{"formula": "TiGe₃C₄", "sg": "R3m, No. 160", "xc": "PET-OMat-S (machine-learned potential)", "unit cell volume (hexagonal axes, Z = 3) [Å³]": 300.7, "volume per atom [Å³]": 12.53}
{"formula": "MgZrFe4", "sg": "F-43m", "xc": "MS0", "unit cell volume [Å³]": 329.2, "number of atoms in the cell": 24, "volume per atom [Å³]": 13.72}
{"formula": "Ba₂InO₃F", "sg": "P4/nmm, No. 129", "xc": "r2SCAN+rVV10", "unit cell volume (Z = 2) [Å³]": 239.7}
{"formula": "Ti4AlC3", "sg": "P63/mmc", "xc": "r2SCAN meta-GGA", "unit cell volume [Å³]": 192.8, "number of atoms in the cell": 16, "volume per atom [Å³]": 12.05}
{"formula": "RhPt", "sg": "R-3m", "xc": "PET-OMat-S (machine-learned potential)", "unit cell volume (hexagonal axes, Z = 3) [Å³]": 88.95}
{"formula": "CuZr", "sg": "Cmcm, No. 63", "xc": "SevenNet-0 (machine-learned potential)", "unit cell volume (Z = 4) [Å³]": 141.1}
{"formula": "ZnCdH₂O₂F₂", "sg": "Pm, No. 6", "xc": "r2SCAN meta-GGA", "unit cell volume (8 atoms) [Å³]": 81.52, "volume per atom [Å³]": 10.19}
{"formula": "MnCo₂As₂", "sg": "R3m, No. 160", "xc": "r2SCAN+rVV10", "unit cell volume (hexagonal axes) [Å³]": 424.5, "number of formula units Z": 6}
{"formula": "Ti₃O₅", "sg": "C2/m, No. 12", "xc": "r2SCAN meta-GGA", "unit cell volume [Å³]": 370.2, "number of formula units Z": 4}
{"formula": "Tl₄IrO₄", "sg": "C2/m, No. 12", "xc": "MACE-MPA-0 (machine-learned potential)", "remark": "doubtful: it relaxed to a cell whose proportions differ from the given one's by over 8%", "unit cell volume [Å³]": 417.6, "number of atoms in the cell": 18}
{"formula": "Ba₂V₄Te₃O₁₈", "sg": "C2/c, No. 15", "xc": "PBE0", "unit cell volume [Å³]": 1691, "number of atoms in the cell": 108}
{"formula": "Ho₂Al", "sg": "Pnma, No. 62", "xc": "r2SCAN meta-GGA", "unit cell volume [Å³]": 308.3, "number of formula units Z": 4}